{"formula": "Nb4Mn4Ni4Zn3Ga", "sg": "P-43m", "xc": "r2SCAN", "cell volume [Å³]": 208.6, "number of formula units Z": 1}
{"formula": "AuSn2", "sg": "Pbca", "xc": "r2SCAN", "cell volume [Å³]": 591.5, "number of formula units Z": 8, "volume per atom [Å³]": 24.65}
{"formula": "B5PS", "sg": "P63mc", "xc": "r2SCAN", "cell volume (Z = 6) [Å³]": 445.2}
{"formula": "HgAlI4", "sg": "P-1", "xc": "r²SCAN+rVV10", "cell volume (Z = 2) [Å³]": 462.5}
{"formula": "Mg₃Zn₃Y₄Mn₂", "sg": "I4/mmm", "xc": "PET-OMat-S (machine-learned potential)", "cell volume [Å³]": 520.4, "number of formula units Z": 2, "volume per atom [Å³]": 21.68}
{"formula": "Y₆CoBr₁₀", "sg": "P1̄", "xc": "PET-OMat-S (machine-learned potential)", "cell volume (17 atoms) [Å³]": 559.0}
{"formula": "Bi2Pt2O7", "sg": "Fd-3m", "xc": "PBEsol", "cell volume [Å³]": 1123, "number of formula units Z": 8}
{"formula": "CaHfSe₃", "sg": "Amm2", "xc": "PBEsol", "cell volume [Å³]": 277.8, "number of atoms in the cell": 10, "volume per atom [Å³]": 27.78}
{"formula": "BaCu₃O₄", "sg": "Cmmm", "xc": "r²SCAN+rVV10", "cell volume (Z = 2) [Å³]": 234.4}
{"formula": "Mg₆SiGe₂", "sg": "Immm", "xc": "PET-OMAD-S (machine-learned potential)", "cell volume (18 atoms) [Å³]": 383.4, "volume per atom [Å³]": 21.30}
{"formula": "Cu₂PdAl", "sg": "F4̄3m", "xc": "r2SCAN", "cell volume [Å³]": 207.0, "number of atoms in the cell": 16}
{"formula": "rock-salt nickel monoxide", "xc": "SevenNet-0 (machine-learned potential)", "remark": "not the ground state", "cell volume (8 atoms) [Å³]": 75.29, "volume per atom [Å³]": 9.411}
{"formula": "lithium metathioborate", "sg": "I4̄2d", "xc": "SevenNet-0+D3(BJ) (machine-learned potential)", "cell volume (Z = 4) [Å³]": 233.5}
{"formula": "DyPo", "sg": "Fm3̄m", "xc": "r²SCAN+rVV10", "cell volume [Å³]": 246.3, "number of formula units Z": 4}
{"formula": "GaAlTe₃", "sg": "Cm", "xc": "rev-vdW-DF2", "cell volume [Å³]": 318.1, "number of atoms in the cell": 10}
{"formula": "NaInH₄", "sg": "Cmcm", "xc": "PBEsol", "cell volume [Å³]": 348.5, "number of formula units Z": 4}
{"formula": "zinc-blende CdS", "sg": "F-43m", "xc": "PBE", "cell volume (8 atoms) [Å³]": 209.2, "volume per atom [Å³]": 26.14}
{"formula": "V₆Al₂C", "sg": "Immm", "xc": "SevenNet-0 (machine-learned potential)", "remark": "doubtful", "cell volume [Å³]": 235.2, "number of formula units Z": 2}
{"formula": "SrEu(CO3)2", "sg": "R-3", "xc": "r2SCAN", "cell volume (hexagonal axes, Z = 3) [Å³]": 430.5}
{"formula": "YPb₂", "sg": "P6/mmm", "xc": "BLYP", "cell volume [Å³]": 97.44, "number of atoms in the cell": 3}
{"formula": "MgCoO₂", "sg": "P4/mmm", "xc": "MACE-MPA-0 (machine-learned potential)", "remark": "not the ground state", "cell volume [Å³]": 40.10, "number of atoms in the cell": 4}
{"formula": "BiCdO₂Cl", "sg": "P2₁/m", "xc": "PBE", "cell volume (Z = 2) [Å³]": 209.3}
{"formula": "Ba₂VO₄Cl", "sg": "Pbcm", "xc": "r2SCAN", "cell volume (Z = 4) [Å³]": 655.0}
{"formula": "TiCo₂Zn", "sg": "Fm3̄m", "xc": "PBE", "cell volume (Z = 4) [Å³]": 195.2}